formula, space group, method, result
NbVCAs, P63mc, DFT-r2SCAN, mean Bader basin volume (Nb) 12.3 Å³; mean Bader basin volume (V) 8.9 Å³; mean Bader basin volume (C) 11.7 Å³; mean Bader basin volume (As) 19.5 Å³
Ti2Mn, I4/mmm, DFT-r2SCAN, mean Bader basin volume (Ti) 12.6 Å³; mean Bader basin volume (Mn) 19.0 Å³